AlMn6Sn5Zr in P-6m2, no. 187 / DFT-r2SCAN / volume of the unit cell (Z = 1): 236.2 Å³ / volume per atom: 18.17 Å³
Ge2Si3C5 in P3m1 / DFT-PBE / volume of the unit cell: 112.6 Å³ / number of formula units Z: 1 / volume per atom: 11.26 Å³
B2InP3 in Fmm2, no. 42 / rVV10 / unit cell volume: 475.1 Å³ / number of atoms in the cell: 24 / volume per atom: 19.79 Å³
Au5Mo in Cmmm, no. 65 / HSEsol (remark: not the ground state) / cell volume V: 204.9 Å³ / number of atoms in the cell: 12
MoO3 in P213 / DFT-r2SCAN / cell volume: 205.1 Å³ / number of formula units Z: 4 / volume per atom: 12.82 Å³
BrF2GeK in P21/m, no. 11 / DFT-r2SCAN / cell volume (Z = 2): 245.3 Å³
CaGe2Tc2 in C2/m, no. 12 / DFT-PBEsol / volume of the unit cell (10 atoms): 179.0 Å³
Ca3Hf3WN8 in R-3m / DFT-r2SCAN / unit-cell volume (hexagonal axes): 599.0 Å³ / number of atoms in the cell: 45
PbSSe2Sn3Te in I4/mmm, no. 139 / PET-MAD-S 1.6 (machine-learned potential) / cell volume V (32 atoms): 917.4 Å³
AgFeIr2 in Fm-3m, no. 225 / DFT-PBEsol / conventional cell volume: 225.9 Å³ / number of formula units Z: 4
AgCa2GaN in P21/m, no. 11 / PET-MAD-S 1.6 (machine-learned potential) / cell volume V: 197.1 Å³ / number of atoms in the cell: 10 / volume per atom: 19.71 Å³
Pd7Te4 in P21212, no. 18 / DFT-r2SCAN / unit cell volume: 436.9 Å³ / number of formula units Z: 2
CoIr3 in Pmm2 / DFT-r2SCAN / cell volume V (Z = 1): 54.40 Å³ / volume per atom: 13.60 Å³
LiO16V7 in P21/m, no. 11 / DFT-r2SCAN / volume of the conventional unit cell (48 atoms): 541.4 Å³
CoO7Sr3Ta in Aea2, no. 41 / r2SCAN+U / volume of the unit cell (Z = 4): 648.0 Å³ / volume per atom: 13.50 Å³
F5GaSn in Immm, no. 71 / SevenNet-l3i5 (machine-learned potential) / volume of the unit cell (Z = 2): 228.4 Å³
F6ZnZr in R-3, no. 148 / optB88-vdW (remark: doubtful: it relaxed to a cell whose proportions differ from the given one's by over 8%) / conventional cell volume (hexagonal axes, 24 atoms): 329.5 Å³ / volume per atom: 13.73 Å³
Hg2Pb2SeTe3 in P-4m2, no. 115 / DFT-r2SCAN / volume of the unit cell: 315.6 Å³ / number of formula units Z: 1
Li4Mn2O5 in Fddd, no. 70 / PBE+U / unit cell volume: 884.4 Å³ / number of atoms in the cell: 88 / volume per atom: 10.05 Å³
Hg5SSe2Te2 in R3m, no. 160 / Stillinger-Weber (force field) / unit-cell volume (hexagonal axes): 886.5 Å³ / number of atoms in the cell: 30 / volume per atom: 29.55 Å³
Al2C2Th in P-3m1, no. 164 / vdW-DF3-opt2 / cell volume (5 atoms): 68.05 Å³
Mo3W in P2/m, no. 10 / EAM (force field) / unit-cell volume (4 atoms): 63.00 Å³
marcasite-type FeP2 / DFT-PBE / unit-cell volume (6 atoms): 76.20 Å³ / volume per atom: 12.70 Å³
CaCuCoF7 in Imma / r2SCAN+U / unit cell volume (40 atoms): 518.4 Å³